DFT results

According to HSE06+SOC, mobile electrons in Bi$_4$SnTe$_7$ in P$\bar{3}$m1 has a thermopower S with 1e+20 carriers/cm³ at 900 K of -96 uV/K.